Computed values

Fe4C (P6122), double counting: fixed, kelvin: 600
functional: r2SCAN+DMFT at 600 K with a fixed double counting
magnetic ions' share of the states at the poorer edge of the gap by DMFT, taken as 0 if there is no gap or a wide band sets it: 0.00 %

high-temperature La2WO6
functional: HSE06 hybrid DFT
calculated band gap: 4.36 eV

B6O (No. 166)
functional: revPBE
bulk modulus: 221 GPa
experiment: bulk modulus = 228 GPa

YPt9Al2 (No. 123)
functional: r2SCAN meta-GGA
bulk modulus: 222 GPa